Simulation summary

Task: estimate the r²SCAN+rVV10 result for V6GaAs (vanadium gallium arsenide) [P4/mmm].
Answer: total magnetic moment 0.00 μB/formula unit

Q: What does PBE give for MnLiAsO4 [I-4] (remark: another spin order may be lower)?
A: The net moment is 5.00 μB/formula unit.

Task: estimate the vdW-DF2 result for VMoO5 (vanadium molybdenum oxide) [P4/n] (remark: in its own antiferromagnetic order).
Answer: net magnetisation 0.00 μB per formula unit

Task: estimate the r2SCAN result for MgRhF6 (magnesium rhodium fluoride) [P-3] (remark: another spin order may be lower).
Answer: net magnetic moment 1.00 μB per formula unit